DFT results

formula, symmetry, method, result
La₄Pd₃Ru, "Pmm2, #25", r2SCAN, E_hull 2 meV atom⁻¹; cohesive energy per atom 4.98 eV per atom; density of states at the Fermi energy 0.63 per eV per atom; bare Sommerfeld coefficient 11.92 mJ/(mol K²); density 8.11 g/cm³
Ni₄PtY, "F4̄3m, #216", r2SCAN, E_hull 99 meV atom⁻¹; cohesive energy per atom 5.11 eV per atom; density of states at the Fermi energy 1.02 per eV per atom; bare Sommerfeld coefficient 14.46 mJ/(mol K²); density 10.61 g/cm³; SOC-corrected formation energy -0.367 eV per atom